First-principles data

r2SCAN gives Sn6SbAs7 (space group R-3) an enthalpy of formation of -0.03 eV atom⁻¹.
r2SCAN gives Sc (scandium) (space group R-3m, #166) an enthalpy of formation of 0.02 eV atom⁻¹.
r2SCAN gives strontium calcium fluoride (SrCa2F7) (space group Cm, #8) an enthalpy of formation of -3.76 eV atom⁻¹.
HSE06+D3 gives CdBaPo2 (space group Pnma, #62) an enthalpy of formation of -1.05 eV atom⁻¹.
r2SCAN gives cobalt palladium germanide (Co2PdGe2) (space group P4/mbm, #127) an enthalpy of formation of -0.08 eV atom⁻¹.
r²SCAN+rVV10 gives zinc gallium sulfide (Zn2Ga2S5) (space group R3m, #160) an enthalpy of formation of -0.77 eV atom⁻¹.
HSE06 predicts that sodium cobalt sulfide (Na2CoS2) (space group Ibam, #72) (remark: doubtful: it relaxed to a cell whose proportions differ from the given one's by over 8%) has an enthalpy of formation of -1.08 eV atom⁻¹.
r2SCAN predicts that Sr2IrSn6 (space group Amm2) has an enthalpy of formation of -0.41 eV atom⁻¹.
r2SCAN gives intermetallic ScSn2 (space group I41/amd, #141) an enthalpy of formation of -0.47 eV atom⁻¹.
r²SCAN+rVV10 gives ordered CoSeI0.5Cl0.5 (space group Pmm2, #25) an enthalpy of formation of -0.41 eV atom⁻¹.
r2SCAN gives Na2LiB5P2O14 (space group P21/m) an enthalpy of formation of -2.54 eV atom⁻¹.
PET-MAD-S 1.6 (machine-learned potential) predicts that CsTaF3 (space group P63/mmc) has an enthalpy of formation of -2.35 eV atom⁻¹.
MACE-MPA-0 (machine-learned potential) gives intermetallic Hf2Zr4CoSn2 (space group Amm2, #38) an enthalpy of formation of -0.40 eV atom⁻¹.
rVV10 gives NbYCN (space group P-6m2, #187) (remark: doubtful: it includes the strain energy of another functional's geometry) an enthalpy of formation of -0.93 eV atom⁻¹.
Experiment gives Mn2B (I4/mcm) a formation enthalpy of -91.6 kJ/mol, or -0.316 eV/atom (tetragonal, 298 K). r2SCAN gives Mn2B (dimanganese boride) (space group I4/mcm, #140) an enthalpy of formation of -0.15 eV atom⁻¹.
r2SCAN gives tantalum rhenium boride (Ta3Re2B2) (space group Cmmm, #65) an enthalpy of formation of -0.70 eV atom⁻¹.
PBEsol gives intermetallic TaNiAl6 (space group C2, #5) an enthalpy of formation of -0.25 eV atom⁻¹.
revPBE+D3 predicts that Li3NiCoMnO6 (space group C2) has an enthalpy of formation of -1.60 eV atom⁻¹.
r²SCAN+SOC gives InCaClBr2 (space group Cmcm, #63) (remark: doubtful: it includes the strain energy of another functional's geometry) an enthalpy of formation of -1.88 eV atom⁻¹.
r2SCAN gives intermetallic Sc3IrCu (space group Cmcm, #63) an enthalpy of formation of -0.58 eV atom⁻¹.
HSE06 predicts that intermetallic Mo3Rh (space group Fm-3m, #225) has an enthalpy of formation of 0.28 eV atom⁻¹.
RPA@r²SCAN gives intermetallic TaVMoRh (space group F-43m, #216) an enthalpy of formation of -0.25 eV atom⁻¹.
r²SCAN+U+rVV10 gives Ni3P4O14 (space group P-1, #2) an enthalpy of formation of -1.92 eV atom⁻¹.
r2SCAN gives cesium potassium manganese hydride (CsK2MnH6) (space group I4/mmm, #139) an enthalpy of formation of -0.19 eV atom⁻¹.
r²SCAN+rVV10 gives SrBSe3 (space group P21/c, #14) an enthalpy of formation of -0.98 eV atom⁻¹.
In experiments on CaCO3 (marble (calcite), R-3c), the formation enthalpy is -1207 kJ/mol (298 K). r2SCAN predicts that vaterite calcium carbonate (Ama2 model) has an enthalpy of formation of -2.39 eV atom⁻¹.
vdW-DF3-opt2 gives cubic caesium silver indium chloride an enthalpy of formation of -1.59 eV atom⁻¹.
r2SCAN gives intermetallic Ca3Ir4Ga7 (space group C2/m, #12) an enthalpy of formation of -0.59 eV atom⁻¹.
PBEsol gives vanadium ruthenium germanide (VRuGe) (space group P-6m2, #187) an enthalpy of formation of -0.27 eV atom⁻¹.
r2SCAN predicts that half-Heusler RhUSb has an enthalpy of formation of -0.73 eV atom⁻¹.
r2SCAN predicts that lanthanum scandium silicide (LaSc3Si3) (space group Cmcm, #63) has an enthalpy of formation of -0.69 eV atom⁻¹.
r2SCAN predicts that ordered Ba0.75Sr2.25AlO4F (space group P422, #89) has an enthalpy of formation of -3.36 eV atom⁻¹.